Calculated properties

MACE-MPA-0 (machine-learned potential) run on AuCu2Zn [I-4m2, No. 119] finished: lowest optical phonon at the zone centre (negative if imaginary) = 87.53 cm⁻¹
r2SCAN+rVV10 run on AlAsSSi [P3m1, No. 156], for T = 600 K finished: median speed (heat carriers along the worst direction) = 1.5 km/s, median lifetime (heat carriers along the worst direction) = 42 ps
r2SCAN with HSE06 band edges run on BBa3O3P [P63/mmc, No. 194], silicon-for-boron substitution finished: transition level above valence band (0/-1) = 1.10 eV, transition level below conduction band (0/-1) = 1.17 eV
DD-r2SCANH run on C6H4ClNO2 [P1, No. 1], at 6 gigapascals finished: calculated band gap = 4.9 eV
SevenNet-0 (machine-learned potential) run on Ti3Mo2Si2C7 [R3m], -0.75% biaxial strain in the (0001) plane finished: lowest optical phonon at the zone centre (negative if imaginary) = 26.69 cm⁻¹
r2SCAN meta-GGA run on BaAg2Zn3 [P6/mmm] finished: colour CIELAB (L*) = 88, colour CIELAB (a*) = -2, colour CIELAB (b*) = 1, colour CIELAB (C*) = 3
r2SCAN+rVV10 run on (101)-oriented Cu2EuKTe4 surface [P4mm, No. 99], terminated by Te over Cu and, on the other side, terminated by Te over Te and Cu finished: mean surface energy = 0.45 J/m², mean tensile surface stress averaged over directions = 0.8 N/m
r2SCAN meta-GGA run on La2PrNdO4Se3 [Amm2] finished: nearest neighbours (Pr–O) = 2.34 Å, nearest neighbours (Nd–O) = 2.37 Å, nearest neighbours (La–O) = 2.39 Å, nearest neighbours (Se–Se) = 2.48 Å
r2SCAN with HSE06 band edges run on Aurivillius-phase Bi2CaO9Ta2 [Cmc21, No. 36], tin-for-bismuth substitution finished: transition level above valence band (+1/-1) = 2.47 eV, transition level below conduction band (+1/-1) = 1.78 eV
r2SCAN meta-GGA run on CrFeV4 [P4/mmm, No. 123] finished: field gradient Vzz (Cr) = 0.20 ×10²¹ V/m², field gradient's asymmetry (Cr) = 0.00, quadrupole coupling size (Cr) = 0.718 MHz, highest NQR line (Cr) = 0.359 MHz, field gradient Vzz (Fe) = -2.75 ×10²¹ V/m², field gradient's asymmetry (Fe) = 0.00
DFT (PBEsol) run on Sb3AuO6 [P2/m] finished: mean distance from the Sb site to its first shell of neighbours = 2.479 Å
r2SCAN meta-GGA run on Pb3Zn2Te5 [I-4m2], on the lattice of Hg3Zn2Te5 finished: calculated smallest direct gap = 0.204 eV